Computed values

- orthorhombic ZnV2O6 (Amm2, no. 38), neutral antisite Zn on the vanadium sublattice (7-fold site), 36-atom host supercell: r2SCAN maximum host-atom displacement Δr_max 0.392 Å
- orthorhombic BaSn2O3 (Pca2_1, no. 29), neutral O vacancy (site 3 of 3), 24-atom host supercell: PBEsol maximum host-atom displacement Δr_max 0.231 Å
- monoclinic Mg3LaRh8 (Cm, no. 8), neutral antisite Mg on the Rh sublattice (site 2 of 4), 36-atom host supercell: r2SCAN maximum host-atom displacement Δr_max 0.096 Å
- HgNO3I (Pnma), neutral Li interstitial, 48-atom cell: r2SCAN+D3(BJ) maximum host-atom displacement Δr_max 1.167 Å
- monoclinic Y6CSe5 (C2/m, no. 12), neutral Se interstitial, 36-atom host supercell: r2SCAN maximum host-atom displacement Δr_max 1.348 Å
- tetragonal PtCu8 (I4/mmm, no. 139), neutral C interstitial, 27-atom host supercell: r2SCAN maximum host-atom displacement Δr_max 0.123 Å
- tetragonal ordered Ge0.9Si0.1 (I-4, no. 82), neutral H interstitial, 40-atom host supercell: r2SCAN maximum host-atom displacement Δr_max 0.437 Å